| Crystal | Space group | Case | Theory | Remark | Result |
|---|---|---|---|---|---|
| NdCoGa | Pnma | - | r2SCAN | - | largest sphere-integrated spin magnetic moment (4f moments omitted) 1.54 μ_B; E(best non-AM order) − E(best AM order) -6.0 meV per magnetic atom |
| DyBi2O4Cl | P4/mmm | - | r2SCAN | - | rigidity modulus 41.3 GPa; Young's modulus (Y) 105 GPa; lateral contraction ratio ν 0.28; density 8.45 g/cc; bulk modulus of elasticity 70.0 GPa; A^U 2.0 |
| magnesium bismuthate (Bi2MgO6) | P42/mnm | T = 600 K | r2SCAN | - | a-axis lattice thermal conductivity 5.9 W/(m K); lattice thermal conductivity along the b axis 5.9 W/(m K); c-axis phonon thermal conductivity kph 6.0 W/(m K) |
| CrSnF4 | I41md | - | r2SCAN+U shifted to the HSE06 gap | - | n(0) 1.73; electronic contribution to the dielectric constant 3.00; index of refraction n for 589 nm light 1.78; Δn(λ → ∞) 0.042; Δn at 589 nm 0.048; constringence 20 |
| AgCuGa2Te2Se2 | C2 | holes | r2SCAN + spin-orbit coupling | The undoped crystal's own electrons and holes change the coefficient by 10 μV/K or more up to 10¹⁸ per cm³ at 600 K and up to 10¹⁹ at 900 K, and the second set's often at heavier doping and lower temperature too. Those values, of which some even have their sign reversed, hang on the gap, and on giving electrons and holes the same relaxation time. r2SCAN usually makes a gap too narrow. HSE06 gives these bands a gap of 1.07 eV | Seebeck coefficient (1e+18 cm⁻³ doping, 300 K) 440 μV/K; Seebeck coefficient (1e+19 cm⁻³ doping, 300 K) 258 μV/K; Seebeck coefficient (1e+20 cm⁻³ doping, 300 K) 122 μV/K; Seebeck coefficient (1e+21 cm⁻³ doping, 300 K) 50 μV/K |
| Sr2Pd4GeBi3 | P-4m2 | - | r2SCAN | - | (ρλ)_max (worst transport axis) 34.8 ×10⁻¹⁶ Ω m² |
| CuPdPt2O4 | P2/m | gap: HSE06, wavelength: 365, period: 100, width: 30, height: 150 | r2SCAN+U, with independent particles | - | 365 nm refractive index (RI) of the film 2.69; extinction coefficient k of the film at 365 nm 1.13 |
| CsAuI2Cl2 | P21/c | - | r2SCAN+rVV10 | - | I quadrupolar coupling constant CQ (absolute value) 1432 MHz; highest nuclear quadrupole resonance frequency of iodine 428 MHz; Cl-site Vzz 27.9 ×10²¹ V/m²; asymmetry parameter of the electric field gradient at Cl 0.12; Cl quadrupolar coupling constant CQ (absolute value) 55.2 MHz; highest nuclear quadrupole resonance frequency of chlorine 27.7 MHz |
| trigonal silver fulminate (AgCNO) | - | - | r2SCAN | - | energy offset between the first and second valence bands 0.00 eV |
| Y2Ni4IrGe3 | P-4m2 | - | r2SCAN | - | Y-site Vzz -2.01 ×10²¹ V/m²; asymmetry parameter of the electric field gradient at Y 0.15 |
| TiNiP | P-62m | - | r2SCAN | - | unscreened Drude plasma frequency ħω_p 2.61 eV; minimum unscreened plasma energy over polarizations 2.10 eV; lowest plasmon energy 20.92 eV; solar absorptance at zero transmittance 49 %; VLT (10 nm film) 25 %; bandwidth of hyperbolic dispersion 0.00 eV |
| YPdGa | Pnma | - | r2SCAN | - | compression modulus 103 GPa |
| AlInWO6 | P312 | +1% biaxial strain in the (10-10) plane | PBEsol | - | lowest q = 0 optical phonon frequency ν_opt (minus sign if imaginary) 110.1 cm-1; ⟨ε∞⟩ 5.891; zero-frequency electronic refractive index (directional average) 2.427 |
| Sc2InSe | P63/mmc | - | r2SCAN | - | superconducting gap variation across the Fermi surface (r2SCAN, SOC-corrected where applicable) 118 %; clean-limit London penetration depth (r2SCAN, with any spin-orbit correction) 81 nm; clean-limit coherence length (r2SCAN, with any SOC correction) 237 nm; λ⟨ω²⟩ (r2SCAN, with any SOC correction) 131 meV²; logarithmic moment ω_log of the Eliashberg spectral function at the r2SCAN level, after any spin-orbit correction 8.3 meV |
| Sc6GaAs2S3 | C2/m | - | r2SCAN | - | unscreened Drude plasma frequency ħω_p 3.29 eV; minimum unscreened plasma energy over polarizations 3.15 eV; lowest plasmon energy 18.03 eV; solar absorptance at zero transmittance 56 %; VLT (10 nm film) 41 %; bandwidth of hyperbolic dispersion 0.00 eV |
| Y3Ru2Ge7 | Cmmm | - | r2SCAN | - | interband ε2 at 0.5 eV 81; interband ε2 at 0.75 eV 47; interband ε2 at 1 eV 38; interband ε2 at 1.25 eV 27; interband ε2 at 1.5 eV 21; interband ε2 at 2 eV 20 |
| TlAg3MnSe4 | P-43m | - | HSE06 | - | computed energy gap for one spin direction 2.97 eV |
| CaMnRhP2 | I-4m2 | -0.5% uniaxial strain along [100] | PBEsol | - | V/N 14.9 Å^3/atom |
| Mg2MnPd4Sb | R-3m | - | r2SCAN | - | V/N 16.2 Å^3/atom |
| SrPdTl2 | Cmcm | V_Sr[0] defect, Sr-rich regime | r2SCAN | - | formation energy 2.37 eV |
| La2MgHf | P4/mmm | - | r2SCAN | - | real part of the dielectric function at 633 nm -15; imaginary part of the dielectric constant at a wavelength of 633 nm 22 |
| Rb3Mg2NpS6 | C2/m | - | r2SCAN+rVV10 shifted to the HSE06 gap | - | computed absorption onset relative to the band gap 0.30 eV; absorption threshold for vertical transitions at α = 10 μm⁻¹ 2.81 eV; α_dir(589 nm) 0.81 per μm; photovoltaic efficiency limit of a 0.5 μm film from direct optical transitions 16.3 % |
| Tl2Mn3Te6 | C2/m | - | r2SCAN+rVV10 | - | mean Bader effective charge QB of Tl 0.43 e; mean Bader effective charge QB of Mn 0.94 e; mean Bader effective charge QB of Te -0.61 e |
| Ca3RhGe3 | Cmcm | - | r2SCAN | - | Drude plasma energy ħΩ_p 2.68 eV; root-mean-square Fermi velocity 3.55 ×10⁵ m/s; ρλ 25.9 ×10⁻¹⁶ Ω m²; lowest Drude plasma frequency 1.33 eV; plasma frequency along the direction where it is highest 3.80 eV; best-axis ρλ 12.9 ×10⁻¹⁶ Ω m² |